DFT results

r2SCAN run on Na₄Mn₃US₈ [R-3m] finished: density of states at the Fermi energy including spin-orbit interaction = 0.15 per eV per atom
r2SCAN+rVV10 run on fcc Pt (111)/orthorhombic Si₂CN₄ (100) finished: shortest film–substrate distance = 2.03 Å, interface dipole barrier = 0.23 eV
r2SCAN+U and HSE06 run on KFe(HPO3)2 [P63mc] finished: maximum thickness-shear electromechanical coupling coefficient k² = 4.4 %, maximum e31,f = 0.13 C m⁻², maximum energy harvesting figure of merit = 0.28 GPa
r2SCAN with HSE06 band edges run on high-pressure clinoenstatite (MgSiO3) [C2/c], Mg on Si's site, in the growth that favours it most finished: formation energy at the VBM for charge state +2 = 3.61 eV, formation energy at the VBM for charge state +1 = 3.89 eV, formation energy at the VBM for charge state -1 = 5.85 eV, formation energy at the VBM for charge state -2 = 8.86 eV
r2SCAN+rVV10 with HSE06 band edges run on cubic SrTe (100) grown on tetragonal PtS (001) finished: valence-band offset (SrTe minus PtS) = 0.506 eV, conduction-band offset (SrTe minus PtS) = 1.14 eV
r2SCAN run on monoclinic CaGe₂O₅, at 600 kelvin finished: lattice component of thermal conductivity (κl) = 3.7 W/m·K, κL (isotopically pure) = 3.7 W/m·K, lattice thermal conductivity at a grain size of 100 nm = 3.2 W/m·K, lattice thermal diffusivity = 1.1 mm²/s, isochoric heat capacity per unit volume = 3.31 MJ/(m³ K), heat-capacity-weighted anharmonic phonon linewidth as a percentage of frequency = 4.2
a learned potential, on slabs that it relaxed and DFT didn't run on CePd₄Al₈ [I4/mmm], face: (0 0 1) finished: weighted surface energy ⟨γ⟩ from the Wulff construction (slabs optimised with an ML potential, not with DFT) = 1.71 J/m^2, surface area share of the dominant form in the equilibrium morphology (slabs relaxed by ML potential, not DFT) = 23 %, Wulff shape flatness (MLIP-relaxed slabs, no DFT relaxation) = 1, elongation of the Wulff construction from slabs optimized with a machine learning interatomic potential but not with DFT = 1, sphericity of the equilibrium crystal shape from slabs relaxed with a machine-learning potential rather than DFT = 0.98, A({001})/A_total in the Wulff construction (slabs relaxed by MLIP only, not DFT) = 1 %
r2SCAN run on MgCd2Hg2S5 [R3m], at 8 GPa finished: a-axis length = 4.005 Å, lattice parameter c = 48.85 Å, ρ = 5.952 g/cm^3, ⟨dNN⟩ = 2.435 Å, shortest Mg nearest-neighbour distance = 2.358 Å, distance from Mg to its farthest first-shell neighbor = 2.388 Å
PET-MAD-S 1.6 (machine-learned potential) run on Ti₃NbCN₃ [P4mm] finished: lowest optical-branch frequency at the BZ center (negative for an imaginary mode) = 129.5 cm-1
rSCAN run on NiAl7 [Fm-3m] (remark: doubtful: the k-mesh, or the interpolation on it, may be too coarse) finished: density of states within about 0.2 eV of the Fermi energy = 0.452 states/eV per atom
HSE06 run on monoclinic ZrO2 [P21/c], Cl on O's site next to interstitial F (remark: F_i can rearrange into a lower defect) finished: binding energy for Fermi energy at mid-gap (positive means attraction) = 0.83 eV, binding energy for Fermi energy at the conduction band edge (positive means attraction) = 0.60 eV
r2SCAN run on MgAu₂O₄ [I4₁/a] finished: basal-plane hole effective mass = 0.62 m_e, hole effective mass along c = 12 m_e